Computed values

DFT-PBE gives B2 nickel monosilicide (space group Pm-3m) a unit cell volume of 22.86 Å³ and a number of formula units Z of 1.
DFT-r2SCAN gives ZrFe2Al (space group Immm) (remark: doubtful: the cells may be in different spin or electronic states, so their differences needn't come from the stated change) a unit cell volume (Z = 2) of 120.2 Å³ and a volume per atom of 15.03 Å³.
r2SCAN+U predicts that orthorhombic GdNi(SO₄)(OH)₃ (space group Pnma) has a unit cell volume (Z = 4) of 529.9 Å³.
DFT-PBE predicts that orthorhombic SiO₂ (silica) (space group Cmcm) has a unit cell volume (24 atoms) of 228.2 Å³.
DFT-HSE06 predicts that monoclinic Na₃LiGa₄Si₈O₂₄ (space group P2) has a unit cell volume of 418.4 Å³ and a number of atoms in the cell of 40.
DFT-PBE predicts that tetragonal HfTiNb₂Ru₄ (space group P4/mmm) has a unit cell volume of 127.4 Å³ and a number of formula units Z of 1.
r2SCAN+U predicts that triclinic Fe₂GeO₅ (space group P-1) has a unit cell volume of 354.2 Å³, a number of formula units Z of 4 and a volume per atom of 11.07 Å³.
DFT-PBEsol predicts that hexagonal Sc₃SnB₅ (space group P-6m2) has a unit cell volume of 216.0 Å³ and a number of atoms in the cell of 18.
DFT-PBEsol gives tetragonal Mg₃ZnZr₄Bi₄ (space group I4mm) a unit cell volume of 564.0 Å³ and a number of formula units Z of 2.
DFT-r2SCAN gives Heusler LuCu₂In a unit cell volume of 273.6 Å³ and a number of atoms in the cell of 16.
r2SCAN+rVV10 gives Rb2PaUSe4 (space group P2/m) a unit cell volume (8 atoms) of 247.3 Å³.
DFT-r2SCAN predicts that monoclinic BaCaIr₂O₈ (space group C2) has a unit cell volume of 372.9 Å³ and a number of formula units Z of 2.